| crystal | symmetry | method | result |
|---|---|---|---|
| Ba3 Cu2 Mg2 Sb4 | P-3m1 | r2SCAN+rVV10 | average phonon frequency of the Ba atoms 83 1/cm; average phonon frequency of the Mg atoms 220 1/cm; average phonon frequency of the Cu atoms 110 1/cm; average phonon frequency of the Sb atoms 107 1/cm |
| NASICON-type TlTi2(PO4)3 | - | r²SCAN | average phonon frequency of the Tl atoms 45 1/cm; average phonon frequency of the Ti atoms 321 1/cm; average phonon frequency of the P atoms 639 1/cm; average phonon frequency of the O atoms 498 1/cm |
| AuGaSe2 | I-42m | r2SCAN+rVV10 | average phonon frequency of the Au atoms 83 1/cm; average phonon frequency of the Ga atoms 154 1/cm; average phonon frequency of the Se atoms 157 1/cm |
| La1 O3 Pt1 | Pbcm | r²SCAN | phonon band center 296 1/cm; Debye temperature θD from the average phonon frequency 568 K; largest gap in the phonon spectrum 61 1/cm; zero-point energy 55.0 meV per atom; specific heat capacity at constant volume cV (T = 298 K) 0.267 kJ/(kg K) |
| Ba2 N2 Si1 | Cmce | r²SCAN | phonon band center 255 1/cm; Debye temperature θD from the average phonon frequency 490 K; largest gap in the phonon spectrum 259 1/cm; zero-point energy 47.5 meV per atom; specific heat capacity at constant volume cV (T = 298 K) 0.320 kJ/(kg K) |
| Ba3 La4 O9 | R3 | r²SCAN | average phonon frequency of the Ba atoms 90 1/cm; average phonon frequency of the La atoms 138 1/cm; average phonon frequency of the O atoms 287 1/cm |
| Rb2TiP2 | Ibam | r2SCAN+rVV10 | average phonon frequency of the Rb atoms 70 1/cm; average phonon frequency of the Ti atoms 252 1/cm; average phonon frequency of the P atoms 223 1/cm |
| Au1 S2 V1 | P6_3/mmc | r²SCAN | phonon band center 255 1/cm; Debye temperature θD from the average phonon frequency 489 K; largest gap in the phonon spectrum 0 1/cm; zero-point energy 47.4 meV per atom; specific heat capacity at constant volume cV (T = 298 K) 0.275 kJ/(kg K) |
| In2 Se3 | R-3c | r2SCAN+rVV10 | average phonon frequency of the In atoms 107 1/cm; average phonon frequency of the Se atoms 141 1/cm |